Computed values

r2SCAN meta-GGA gives CaAl$_2$O$_4$ (space group P2$_1$/m) an α$_a$ (300 K) of 7.0 10⁻⁶/K, a coefficient of linear thermal expansion (CLTE) parallel to b at 300 K of 8.1 10⁻⁶/K and a lattice thermal expansion coefficient (1/c)(dc/dT) at 300 K of 8.6 10⁻⁶/K. As measured, CaAl2O4 (P21/c) has a linear thermal expansion coefficient of 6.8 10⁻⁶/K (273 to 1473 K) and a linear thermal expansion coefficient of 6.5 10⁻⁶/K (273 to 1073 K).
r2SCAN meta-GGA predicts that Cu$_3$AsSe$_4$ (space group I$\bar{4}$2m) has an α$_a$ (300 K) of 11.5 10⁻⁶/K, a coefficient of linear thermal expansion (CLTE) parallel to b at 300 K of 11.5 10⁻⁶/K and a lattice thermal expansion coefficient (1/c)(dc/dT) at 300 K of 11.4 10⁻⁶/K.
r²SCAN+rVV10 gives W$_2$Se$_3$S (space group P$\bar{6}$m2) an α$_a$ (300 K) of 6.3 10⁻⁶/K, a coefficient of linear thermal expansion (CLTE) parallel to b at 300 K of 6.3 10⁻⁶/K and a lattice thermal expansion coefficient (1/c)(dc/dT) at 300 K of 9.7 10⁻⁶/K.
r²SCAN+U gives trirutile NiTa$_2$O$_6$ an α$_a$ (300 K) of 5.2 10⁻⁶/K, a coefficient of linear thermal expansion (CLTE) parallel to b at 300 K of 5.2 10⁻⁶/K and a lattice thermal expansion coefficient (1/c)(dc/dT) at 300 K of 8.8 10⁻⁶/K.
r²SCAN+rVV10 gives cinnabar-type HgSe (space group P3221) an α$_a$ (300 K) of 17.6 10⁻⁶/K, a coefficient of linear thermal expansion (CLTE) parallel to b at 300 K of 17.6 10⁻⁶/K and a lattice thermal expansion coefficient (1/c)(dc/dT) at 300 K of 21.0 10⁻⁶/K. Measurements on HgSe (sphalerite, F-43m) find a linear thermal expansion coefficient of 5.46 10⁻⁶/K (300 K).